With r²SCAN, we obtain for Rh2TiIn in I4/mmm, no. 139 a rhodium 4d occupation number per atom of 8.4, a mean energy of the filled rhodium 4d states measured from the Fermi level of -2.91 eV, a titanium 3d occupation number per atom of 2.7, a mean energy of the filled titanium 3d states measured from the Fermi level of -2.57 eV, an indium 5s occupation number per atom of 1.1 and a mean energy of the filled indium 5s states measured from the Fermi level of -6.84 eV.

Calculations on F at the O position (F_O) in Bi6TeO12 in R-3, no. 148 (Wyckoff position 18f (0.04, 0.2, 0.39), at the chemical potential limit most favorable to the defect) with r²SCAN+rVV10 with HSE06 band edges yield a defect formation energy at the valence band maximum (q = +1) of -1.44 eV and a defect formation energy at the valence band maximum (q = -1) of 3.15 eV.

Calculations on Ba2SnS3F2 in Pnma, no. 62 (600 K) with r²SCAN yield a median heat-carrier MFP of 20 nm, a median heat-carrier speed of 2.1 km s⁻¹ and a median lifetime of heat-carrying phonons of 7.5 ps.

With r²SCAN, we obtain for HfZrTiRuN4 in P2/m, no. 10 (+1.5% isotropic strain within the (001) plane) an atomic volume of 10.9 A^3/atom.

With r²SCAN, we obtain for CaHfSi2O7 in C2, no. 5 an electron–LO-phonon coupling constant α_e of 2.88, an electron-polaron binding energy E_b of 194 meV, a polaron effective mass m*_p (electron) of 1.2 m0 and a mean longitudinal optical phonon energy of 64 meV.

With r²SCAN+rVV10, we obtain for Ba4N2HCl in R-3m a stiffness coefficient c11 of 71.6 GPa, a stiffness coefficient c12 of 27.8 GPa, a stiffness coefficient c13 of 25.9 GPa, a stiffness coefficient c33 of 66.3 GPa, a stiffness coefficient c44 of 23.1 GPa and a stiffness coefficient c14 of -8.1 GPa.

Calculations on CaIn2SnO6 in R3, no. 146 with r²SCAN yield a stiffness coefficient c15 of 8.9 GPa.

With r²SCAN, we obtain for Fr3RbTe2O8 in P-3m1, no. 164 a rubidium 4p occupation number per atom of 6.0, an occupied Rb 4p band centre relative to the VBM of -8.19 eV, a tellurium 5s occupation number per atom of 0.7, an occupied Te 5s band centre relative to the VBM of -7.45 eV, a tellurium 5p occupation number per atom of 1.4 and an occupied Te 5p band centre relative to the VBM of -3.35 eV.

Calculations on TiNi14Sb in P4/mmm with r²SCAN yield an atomic volume of 11.3 A^3/atom.

Calculations on Y2Rh3Cu in R-3m, no. 166 with r²SCAN yield an interband ε_2 at 3 eV of 14 and an interband ε_2 at 5 eV of 7.5.

Calculations on Al vacancy diffusion in YbPd2Al3 in P6/mmm, no. 191 (path: the easiest that leads in all three directions) with r²SCAN on a learned potential's paths yield a migration barrier E_m for 3D percolation of 0.91 eV.

Calculations on SrCaMnTiO6 in Pma2, no. 28 with HSE yield a computed min. direct gap of 2.04 eV.